First-principles data

Calculations on K3Lu(PO4)2 in P2_1/m with r²SCAN yield a K RMS displacement per axis at 298 K of 0.125 Å, a Lu RMS displacement per axis at 298 K of 0.076 Å, a P RMS displacement per axis at 298 K of 0.076 Å and an O RMS displacement per axis at 298 K of 0.114 Å.

Calculations on KIn(C2O4)2·4H2O in I4_1/a with r2SCAN+rVV10 yield a rate of change of the band gap with pressure of 5.9 meV/GPa, a computed V(dE_g/dV) of -0.23 eV, a computed direct-gap volume deformation potential a_V of -0.35 eV and an inverse volume compressibility of 38.6 GPa.

With r2SCAN+rVV10 with HSE06 band edges, we obtain for La2Zr2O7 (110) deposited on YF3 (010) a valence-band offset (film minus the substrate) of 3.13 eV and a conduction-band offset (film minus the substrate) of -1.63 eV.

Calculations on substitutional F on the O site (F_O) in Pd(NO3)2 in P2_1/c (atomic position 4e: 0.03, 0.19, 0.21) with DD-RSH-CAM (remark: further charges may be stable) yield a charge-state transition level (0/1-) referenced to the VBM of 3.31 eV and a charge-state transition level (0/1-) under the CBM of 2.69 eV.

Calculations on MgMnIn4S8 in R3m with r²SCAN yield a net magnetic moment μ of 0.00 μB/atom.

With r2SCAN+rVV10, we obtain for Bi2Se3 in P2_1/m (for T = 300 K) a κ_L along a in a single 100 nm grain of 0.54 W/m-K, a lattice thermal conductivity along the b axis within a single 100 nm grain of 1.7 W/m-K and a single-grain lattice thermal conductivity κ_l (c axis, 100 nm grain) of 0.84 W/m-K.

Calculations on FeNi5Pd6 in P2/m with r²SCAN yield a Fe 3d contribution to N(E_F) in states per eV per Fe atom of 0.50, a Ni 3d contribution to N(E_F) in states per eV per Ni atom of 1.32 and a Pd 4d contribution to N(E_F) in states per eV per Pd atom of 0.52.

Calculations on Cs2MnAuBr6 in I4/mmm with r2SCAN+U+rVV10 yield a 4p-projected electron count per Br site in the occupied bands of 5.6 and a Br 4p-band center vs. VBM (occupied states) of -2.23 eV.

Calculations on LiIrSn2 in P-3m1 with r2SCAN+rVV10 yield an atomic volume of 20.8 Å^3/atom.

Calculations on Cs3TeO4F in P-43m with HSE06 yield a computed minimum vertical band gap of 5.065 eV.

With r2SCAN with HSE06 band edges, we obtain for substitutional Mg on the Nd site (Mg_Nd) in NdB3O6 in C2/c (remark: further charges may be stable; 4f levels left out) a charge-state transition level (0/1-) referenced to the VBM of 1.71 eV and a charge-state transition level (0/1-) under the CBM of 5.67 eV.

Calculations on holes in RbReO4 in I41/a with r2SCAN+SOC (remark: The holes are so heavy that they may hop rather than move in bands, which the calculation assumes) yield a Seebeck coefficient S at T = 300 K and doping concentration 1e+18 cm⁻³ of 820 uV/K, a Seebeck coefficient S at T = 300 K and doping concentration 1e+19 cm⁻³ of 622 uV/K, a Seebeck coefficient S at T = 300 K and doping concentration 1e+20 cm⁻³ of 424 uV/K and a Seebeck coefficient S at T = 300 K and doping concentration 1e+21 cm⁻³ of 229 uV/K.

Calculations on Ca2Au5Sn in I4mm with r²SCAN yield a distance between the nearest gold and tin atoms of 2.73 Å and a distance between the nearest calcium and gold atoms of 3.11 Å.

Calculations on Hg2GeSe4 in I-4 with r2SCAN+rVV10 yield a 16 component of the elastic stiffness tensor in Voigt notation of 3.1 GPa.

With r²SCAN, we obtain for Ba2Pd4Sn3Sb in P-4m2 a L* value of 79, an a* coordinate in CIELAB color space of 2, a CIE b* of 19 and a chroma (C*_ab) of 19.

Calculations on a H interstitial defect (H_i) in LiTaO3 in Pnma (growth conditions giving the lowest defect formation energy) with r2SCAN with HSE06 band edges yield a formation energy with the Fermi level at midgap of 0.17 eV.

Calculations on RbPb2CeBr8 in P2/m with r2SCAN+U yield a net magnetic moment μ of 0.08 μB/atom.

With r²SCAN, we obtain for triclinic SmBO3 a m_e* (10° from [001]) of 2.0 m_0, an effective mass of electrons at an angle of 32° to the crystallographic b axis of 2.8 m_0 and an electron effective mass at 32° from the normal to the bc plane of 4.4 m_0.

Calculations on PdAu6Sn in P-6m2 with r²SCAN yield an imaginary dielectric function ε_2 (interband only) at 0.5 eV of 61, an imaginary dielectric function ε_2 (interband only) at 0.75 eV of 73, an imaginary dielectric function ε_2 (interband only) at 1 eV of 55, an imaginary dielectric function ε_2 (interband only) at 1.25 eV of 40, an imaginary dielectric function ε_2 (interband only) at 1.5 eV of 28 and an imaginary dielectric function ε_2 (interband only) at 2 eV of 18.

With r2SCAN+U, we obtain for BaCo2(AsO4)2 in R-3 a Ba RMS displacement per axis at 298 K of 0.109 Å, a Co RMS displacement per axis at 298 K of 0.080 Å, an As RMS displacement per axis at 298 K of 0.072 Å and an O RMS displacement per axis at 298 K of 0.095 Å.

With r²SCAN, we obtain for SrCu2F8 in I422 an absolute value of eQV_zz/h at the copper nucleus of 126 MHz, a highest nuclear quadrupole resonance frequency of copper of 63.2 MHz, a principal component of the electric field gradient at the fluorine site of 20.7 ×10²¹ V/m² and an EFG asymmetry parameter η at the F site of 0.10.

Calculations on NaGaO2 in Pna2_1 (temperature: 300) with Boltzmann equation in r2SCAN yield an orientation-averaged phonon thermal conductivity at 300 K from r²SCAN Boltzmann transport calculations of 9.26 W/m-K, a κ_lat along the lowest-conductivity axis (T = 300 K, BTE, r²SCAN) of 7.84 W/m-K, a κ_L anisotropy (max/min) at 300 K from the r²SCAN phonon BTE of 1.33, a mean relative phonon linewidth at 300 K (BTE, r2SCAN) of 1.80 % and a coherence fraction κ_C/(κ_P + κ_C) at 300 K from r2SCAN BTE calculations of 4.49 %.

With r²SCAN, we obtain for a Hg5O4Cl2(130) slab in Ibam (Cl (out of Hg2Cl) termination above Cl, HgO2, 2 O, Hg, 2 Hg (out of Hg2Cl) and 2 Hg, from the bulk band edges) a CBM depth below vacuum of 6.22 eV.

Calculations on V12Au3Ge in Pmmm with r²SCAN yield an average Bader volume of V of 11.8 Å³, an average Bader volume of Au of 22.7 Å³ and an average Bader volume of Ge of 19.3 Å³.